DFT results

triclinic C₁₆H₁₀F₂O₃ [P1̄, #2] by r2SCAN+rVV10 -> CBM effective mass 5.30 m_0
monoclinic Bi₂YInO₆ [Pc, #7] by DFT (PBEsol) (remark: doubtful) -> CBM effective mass 1.40 m_0